Calculated properties

## Ba3Lu4O9 [R3, no. 146]
r2SCAN+rVV10, an upper bound results
stabilisation energy of the polar phase relative to the non-polar reference: 1.7 meV per atom
polarisation switching energy barrier Eb: 1.7 meV per atom